DFT results

PET-OMat-S+D3(BJ) (machine-learned potential) gives bismuth tellurochloride (space group No. 186) a volume of the unit cell of 196.3 Å³ and a number of formula units Z of 2.
DFT (r2SCAN) predicts that K2CaTaAs3 (space group No. 62) has a volume of the unit cell (28 atoms) of 870.8 Å³ and a volume per atom of 31.10 Å³.
BLYP+D3(BJ) predicts that Zn3SSeTe (space group No. 44) has a volume of the unit cell (12 atoms) of 285.2 Å³ and a volume per atom of 23.76 Å³.
DFT (r2SCAN) gives hafnium monosilicide (space group No. 225) a volume of the unit cell of 152.4 Å³, a number of atoms in the cell of 8 and a volume per atom of 19.05 Å³.